First-principles data

Pt2CrSe6 (space group C2/m) by r²SCAN + SOC → magnetic anisotropy constant 0.85 MJ/m³, magnetic anisotropy energy 1.0 meV per magnetic atom, spin magnetisation 0.16 T
ZrIrZn2 (space group Pmmn) by r2SCAN meta-GGA → field gradient Vzz (Zr) 8.72 ×10²¹ V/m², field gradient's asymmetry (Zr) 0.52, quadrupole coupling size (Zr) 37.1 MHz, highest NQR line (Zr) 10.6 MHz, field gradient Vzz (Zn) -3.88 ×10²¹ V/m², field gradient's asymmetry (Zn) 0.81
aluminum nitride (AlN), vacancy-assisted diffusion of substitutional C on N sites, wurtzite, 2+ charge state by RPA+ on HSE06's orbitals (remark: r2SCAN's value in the smaller cell, where this and the later corrections are taken, differs from the larger cell's by 0.22 eV; this method missed its lab check) → migration barrier (within the (0 0 1) plane) 3.42 eV
Ba2Sm2Fe4O11 (space group Cmmm) by r²SCAN+U → formation energy -2.61 eV per atom